Calculated properties

Crystal & Space group & Theory & Remark & Energy of formation [eV/atom] \\
\hline
Zr-Ir-Ga compound ZrIr$_{6}$Ga$_{5}$ & Cmmm, No. 65 & r²SCAN & - & -0.56 \\
BiHTe & P$\bar{1}$, No. 2 & LDA & - & -0.03 \\
AsCHfNb & P6$_{3}$mc, No. 186 & r²SCAN & - & -0.95 \\
Mo$_{3}$S$_{4}$Se$_{2}$ & P3m1, No. 156 & r²SCAN & doubtful: it includes the strain energy of another functional's geometry & -0.63 \\
lanthanum magnesium germanide (LaMgGe$_{2}$) & Pnma, No. 62 & r²SCAN & - & -0.64 \\
Sr2(NO3)(OH)3 & P-62m & r2SCAN+rVV10 & - & -1.75 \\
Pb2Sn4CdHgTe8 & Fmmm & SOGGA & - & -0.26 \\
Al$_{3}$As$_{7}$B$_{2}$In$_{2}$ & R3m, No. 160 & PET-OMat-S (machine-learned potential) & - & -0.04 \\